Computed values

Formula; Symmetry; Theory; Result
rhombohedral Na4Rh3IrSe8; R-3m; r2SCAN meta-GGA; "principal component of the electric field gradient at the rhodium site 3.31 ×10²¹ V/m²; Rh-site field-gradient asymmetry parameter 0.07"
orthorhombic CaCu2Al5; Immm; r2SCAN meta-GGA; "principal component of the electric field gradient at the calcium site 2.25 ×10²¹ V/m²; Ca-site field-gradient asymmetry parameter 0.03; absolute value of eQV_zz/h at the calcium nucleus 2.22 MHz; frequency of the uppermost Ca NQR line 0.476 MHz; principal component of the electric field gradient at the copper site -0.27 ×10²¹ V/m²; Cu-site field-gradient asymmetry parameter 0.34"
orthorhombic Rb2CrSe2; Ibam; r²SCAN+rVV10; "principal component of the electric field gradient at the rubidium site 2.78 ×10²¹ V/m²; Rb-site field-gradient asymmetry parameter 0.65; absolute value of eQV_zz/h at the rubidium nucleus 8.98 MHz; frequency of the uppermost Rb NQR line 4.80 MHz; principal component of the electric field gradient at the chromium site -4.59 ×10²¹ V/m²; Cr-site field-gradient asymmetry parameter 0.11"
Mn2Fe2NiIrGa2; P-4m2; r2SCAN meta-GGA; "principal component of the electric field gradient at the manganese site 2.94 ×10²¹ V/m²; Mn-site field-gradient asymmetry parameter 0.92; absolute value of eQV_zz/h at the manganese nucleus 23.5 MHz; frequency of the uppermost Mn NQR line 6.28 MHz; principal component of the electric field gradient at the nickel site -1.85 ×10²¹ V/m²; Ni-site field-gradient asymmetry parameter 0.51"